Calculated properties

| Crystal | Symmetry | Theory | Main component Vzz of the EFG tensor at La [×10²¹ V/m²] | EFG asymmetry parameter η at the La site | Magnitude of the La quadrupole coupling constant [MHz] | Highest pure quadrupole resonance frequency of lanthanum [MHz] |
|---|---|---|---|---|---|---|
| La2Pt15Au2 | R-3m | r²SCAN | 9.17 | 0.00 | 45.7 | 9.79 |